CuScS2 (C2/m), (101) surface
functional: r2SCAN
surface energy: 0.38 J/m2

Sr<sub>3</sub>Ga<sub>2</sub>P<sub>4</sub> (strontium gallium phosphide) (#15), electrons
functional: HSE06 + spin-orbit coupling
Seebeck coefficient at 600 K (doping 1e+18 per cm³): -631 μV/K
Seebeck coefficient at 600 K (doping 1e+19 per cm³): -435 μV/K
Seebeck coefficient at 600 K (doping 1e+20 per cm³): -256 μV/K
Seebeck coefficient at 600 K (doping 1e+21 per cm³): -117 μV/K

K<sub>3</sub>Ag<sub>2</sub>F<sub>7</sub> (potassium silver fluoride) (#68), neutral fluorine vacancy (site 2 of 3), 24-atom cell, chemical potentials of the pure elements
functional: PET-MAD-S 1.6 (machine-learned potential)
remark: doubtful
defect formation energy: 2.91 eV

Ca1 O7 P2 Zn1 (#14)
functional: r2SCAN
mean Bader basin volume (Ca): 12.3 Å³
mean Bader basin volume (Zn): 9.7 Å³
mean Bader basin volume (P): 2.7 Å³
mean Bader basin volume (O): 14.9 Å³

α-Si<sub>3</sub>N<sub>4</sub>, carbon incorporated on the nitrogen sublattice, Wyckoff position 2a (0, 0, 0.29)
functional: r²SCAN with HSE06 band edges
emission width at 300 K (electron capture at charge 0): 0.66 eV

MoRh2Cu (P21/m)
functional: r2SCAN
energy of formation: -0.15 eV/atom

TaIr<sub>4</sub>Ge (tantalum iridium germanide) (#21), (010) slab
functional: r2SCAN
surface energy: 0.73 J/m2

As2 Cs24 Sn7 Te23(11-1) surface (#1)
functional: r2SCAN
surface energy: 0.19 J/m2

Co3Ni4Pd (P2/m)
functional: r2SCAN
net moment: 1.11 μB/atom

intermetallic Pt<sub>3</sub>Ag (#166)
functional: r2SCAN
electrons per atom (filled shells, Pt 5d): 9.0
band centre from the Fermi level (filled shells, Pt 5d): -3.16 eV
electrons per atom (filled shells, Ag 4d): 9.8
band centre from the Fermi level (filled shells, Ag 4d): -4.50 eV

Ca<sub>3</sub>RhO<sub>6</sub> (calcium rhodium oxide) (#148), T = 600 K
functional: r2SCAN
cubic forces at classical thermal displacements percent of harmonic: 23
four phonon percent of heat carrying phonons scattering: 7
tunnelling percent of conductivity: 18

Fe3TiO6 (P1)
functional: r²SCAN+U
other spins edge below the valence band top: 1.21 eV
other spins edge above the conduction band bottom: 0.29 eV

intermetallic Fe<sub>2</sub>HfIn (#51)
functional: r2SCAN
electrons per atom (filled shells, Fe 3d): 6.8
band centre from the Fermi level (filled shells, Fe 3d): -2.52 eV
electrons per atom (filled shells, Hf 5d): 3.1
band centre from the Fermi level (filled shells, Hf 5d): -2.31 eV
electrons per atom (filled shells, In 5s): 1.1
band centre from the Fermi level (filled shells, In 5s): -6.49 eV

Np2 O2 Te1 (#139)
functional: r²SCAN shifted to the HSE06 gap
calculated onset above band gap: 0.17 eV
onset of direct absorption at 10 per μm: 2.36 eV
direct absorption at 589 nm: 0.00 per μm
efficiency of an ideal solar cell 0.5 μm thick by direct absorption: 15.7 %

La<sub>2</sub>Ni<sub>4</sub>RhSi<sub>3</sub> (lanthanum nickel rhodium silicide) (#115)
functional: r2SCAN
plasma frequency: 3.79 eV
rms Fermi velocity: 3.35 ×10⁵ m/s
resistivity times mean free path: 12.3 ×10⁻¹⁶ Ω m²
lowest plasma frequency: 2.13 eV
highest plasma frequency: 4.39 eV
resistivity times mean free path along best axis: 9.29 ×10⁻¹⁶ Ω m²

intermetallic CaPd<sub>6</sub>Bi (#123), scandium incorporated on the calcium sublattice, 1 out of 4
functional: r2SCAN
remark: doubtful: it includes the strain energy of another functional's geometry
substitution energy: -1.40 eV